crystal; symmetry; method; result
Cd2ZnS2Te; Cm; PBEsol; "volume of the conventional unit cell 309.3 Å³; number of atoms in the cell 12; volume per atom 25.77 Å³"
Mo2S2SeTe; P3m1; PET-OMat-S+D3(BJ) (machine-learned potential); "unit cell volume 116.8 Å³; number of formula units Z 1"